## Mn₂SnSi (space group P6̄m2, No. 187)
DFT-PBEsol results
remark: another spin order may be lower
net magnetic moment: 3.63 μB/formula unit

## La₂Sn₂O₇ pyrochlore
HSEsol results
net magnetic moment: 0.00 μB/formula unit